| Formula | Symmetry | Theory | Result |
|---|---|---|---|
| SiSn | P-3m1 | AM05 | volume of the conventional unit cell (8 atoms) 218.3 Å³; volume per atom 27.28 Å³ |
| In7P2As5 | R3m | PBEsol | unit cell volume (hexagonal axes, Z = 3) 1150 Å³; volume per atom 27.38 Å³ |
| Ca2LaIn9 | P4/mmm | r2SCAN | unit cell volume 313.7 Å³; number of atoms in the cell 12 |
| PdAg2Cu3Sn6 intermetallic | P3m1 | AM05 | cell volume V 237.6 Å³; number of formula units Z 1 |
| Ga3AsP2 | P4mm | GFN1-xTB (tight binding) | unit cell volume (Z = 1) 117.8 Å³ |
| vanadium indium carbide V2InC | P6_3/mmc | PBEsol | volume of the conventional unit cell (Z = 2) 103.7 Å³ |
| lithium magnesium chloride Li2MgCl4 | Cmmm | r2SCAN | volume of the conventional unit cell (Z = 2) 269.1 Å³; volume per atom 19.22 Å³ |
| alpha-BaZn2As2 | Pnma | HSE06 | conventional cell volume (Z = 4) 468.2 Å³ |
| potassium rhenium arsenide K2Re3As3 | P-6m2 | PBE | conventional cell volume 393.8 Å³; number of atoms in the cell 16 |
| indium gallium phosphide In4GaP5 | I-4 | LDA | cell volume 475.2 Å³; number of formula units Z 2 |
| ZrTa | P4/mmm | PET-OMat-S (machine-learned potential) | unit cell volume 41.19 Å³; number of atoms in the cell 2; volume per atom 20.59 Å³ |
| Ba12SrAu7 intermetallic | R-3 | r2SCAN | unit cell volume (hexagonal axes, 60 atoms) 2857 Å³ |
| ordered RhSn1.5Si0.5 | Fmm2 | BEEF-vdW | unit-cell volume (24 atoms) 457.6 Å³ |
| ordered Ge0.5Si0.5O2 | P-6m2 | r2SCAN | volume of the conventional unit cell 225.0 Å³; number of atoms in the cell 12 |
| hawleyite (CdS) | - | PBEsol | unit cell volume 198.6 Å³; number of formula units Z 4 |
| Y4Ir3Pd | P4/mmm | LDA | unit-cell volume 153.8 Å³; number of formula units Z 1 |